KAg3ZrSeS3 [#160] by HSE06 hybrid DFT → unit cell volume (hexagonal axes, Z = 3) 761.8 Å³
NiCu2Al3 [P4/mmm] by PET-OMat-S (machine-learned potential) → unit cell volume (Z = 1) 76.58 Å³, volume per atom 12.76 Å³
Sc2In2GaN5 [#160] by PET-OMat-S (machine-learned potential) → unit cell volume (hexagonal axes, 30 atoms) 353.7 Å³
SmZnAsO [#129] by HSE06 hybrid DFT → unit cell volume 144.2 Å³, number of formula units Z 2